Calculations on Tl3PbBi (I4mm) with PBEsol, quasi-harmonic to first order, at constant pressure, with the electrons' part, if any yield a heat capacity at constant pressure at 300 K by PBEsol of 132.5 J/(mol K).